{"formula": "SrY2Ni4Ga2", "sg": "C2/m", "xc": "r²SCAN", "unit cell volume [Å³]": 333.9, "number of atoms in the cell": 18, "volume per atom [Å³]": 18.55}
{"formula": "Sr8Zn2In", "sg": "C2/m, no. 12", "xc": "r²SCAN", "unit cell volume (Z = 2) [Å³]": 909.3}
{"formula": "ordered MoS1.5Te0.5", "sg": "P3m1, no. 156", "xc": "rVV10", "unit cell volume [Å³]": 121.3, "number of atoms in the cell": 6, "volume per atom [Å³]": 20.21}
{"formula": "Ca2AuAl7", "sg": "P4mm, no. 99", "xc": "SG4", "unit cell volume (Z = 1) [Å³]": 201.5, "volume per atom [Å³]": 20.15}
{"formula": "C12H20Cl2N2O2Pd", "sg": "P21, no. 4", "xc": "r²SCAN+rVV10", "unit cell volume [Å³]": 748.8, "number of atoms in the cell": 78}
{"formula": "Fe", "sg": "Fm-3m, no. 225", "xc": "r²SCAN", "remark": "doubtful", "unit cell volume [Å³]": 39.73, "number of atoms in the cell": 4}
{"formula": "Sc2SiSe5", "sg": "C2/m, no. 12", "xc": "r²SCAN+rVV10", "unit cell volume [Å³]": 781.1, "number of formula units Z": 4, "volume per atom [Å³]": 24.41}
{"formula": "CuSiPS", "sg": "R3m, no. 160", "xc": "MACE-MPA-0+D3(BJ) (machine-learned potential)", "unit cell volume (hexagonal axes, 12 atoms) [Å³]": 207.4, "volume per atom [Å³]": 17.28}
{"formula": "Cs2PtTe2", "sg": "Immm", "xc": "rev-vdW-DF2", "unit cell volume [Å³]": 376.2, "number of formula units Z": 2}
{"formula": "ordered Zr0.75Ti0.25Si", "sg": "Pm, no. 6", "xc": "HSE06", "unit cell volume [Å³]": 134.4, "number of atoms in the cell": 8}
{"formula": "SnSF2", "sg": "P-6m2, no. 187", "xc": "r²SCAN+rVV10", "unit cell volume (Z = 3) [Å³]": 234.6, "volume per atom [Å³]": 19.55}
{"formula": "SrY2Te4", "sg": "P2/m, no. 10", "xc": "HSE06", "unit cell volume [Å³]": 258.7, "number of formula units Z": 1}